Calculated properties

Crystal, Space group, Case, Theory, a-axis conductivity mass at room temperature [m_e], "m*_cond (∥ c, 300 K) [m_e]"
CuAu-ordered InGaP2, P-4m2, electrons, PBEsol on HSE06 bands, 0.12, 0.14